According to r²SCAN, MoMnAl2 [P4mm] has an average local spin moment of manganese inside atom-centered spheres of 0.49 Bohr magnetons.
At the r²SCAN level, YSc₂Mg₃ [P4/mmm, #123] shows an average local spin moment of scandium inside atom-centered spheres of 0.29 Bohr magnetons.